Computed values

formula; space group; theory; result
Al3 Ni1 Pt1; P3m1; PBEsol; "unit-cell volume 73.68 Å³; number of atoms in the cell 5"
MnRuAl; P4/nmm; rMS-RPBEl; "cell volume V 74.98 Å³; number of formula units Z 2; volume per atom 12.50 Å³"
I1 O3 Rb1; R3m; SevenNet-l3i5+D3(BJ) (machine-learned potential); "unit cell volume (hexagonal axes, 15 atoms) 281.7 Å³; volume per atom 18.78 Å³"
As1 S1 Sb1 Te2; R3m; PET-OMat-S+D3(BJ) (machine-learned potential); "unit cell volume (hexagonal axes) 399.9 Å³; number of formula units Z 3"
C4H8MnN2O6; C2/c; r2SCAN+U+rVV10; volume of the conventional unit cell (Z = 4) 816.5 Å³
Ge2 Nd1 Re2; C2/m; r²SCAN; "unit-cell volume 380.4 Å³; number of formula units Z 4"
Al1 B6 Ta2; R-3m; PET-OMAD-S (machine-learned potential); "volume of the conventional unit cell (hexagonal axes) 240.2 Å³; number of formula units Z 3; volume per atom 8.896 Å³"
Ge2 Na2 S6 Zn1; Cc; optB86b-vdW; "volume of the unit cell (44 atoms) 1012 Å³; volume per atom 23.00 Å³"
TaP; Cmcm; TM; "volume of the conventional unit cell 119.1 Å³; number of formula units Z 4"
F4 Pb1 Sr1; R-3m; MACE-MPA-0 (machine-learned potential); "volume of the unit cell (hexagonal axes) 314.9 Å³; number of formula units Z 3"
Ba1 Hf1 O6 Sr1 Zr1; P4/nmm; PBEsol; unit cell volume (20 atoms) 284.7 Å³
Pd3 Rh1; Cmmm; PBEsol; "volume of the unit cell (8 atoms) 114.2 Å³; volume per atom 14.28 Å³"